First-principles data

Calculations on Ta(110) on top of C54-type TiSi<sub>2</sub>(010) with r2SCAN+rVV10 (remark: this method failed its lab check) yield an interfacial work of separation of 4.48 J/m², a min(W<sub>sep</sub>, 2γ_metal) of 4.48 J/m² and an angle of contact of 56 °.
With r2SCAN+rVV10, we obtain for F-43m ErNiSb(110) on Imma BaPbO3(121) an interfacial work of separation of 3.74 J/m² and a minimum distance across the interface d<sub>min</sub> of 1.97 Å.
With r2SCAN+rVV10, we obtain for Pnma LaInO3(110) on I41/amd BaCu2O2(100) an interfacial work of separation of 1.27 J/m², a minimum distance across the interface d<sub>min</sub> of 1.82 Å and an interface dipole (ID) of 0.169 eV.
With r2SCAN+rVV10, we obtain for Re(0001) on top of Si-terminated La<sub>2</sub>SiO<sub>5</sub>(010) (remark: this method failed a lab check: a work of adhesion's change between two substrates) an interfacial work of separation of 1.11 J/m², a min(W<sub>sep</sub>, 2γ_metal) of 1.11 J/m² and an angle of contact of 131 °.